Within MACE-MPA-0 (machine-learned potential), Y2S2Te in P-3m1, #164 is found to have an average volume per atom of 27 Å^3/atom.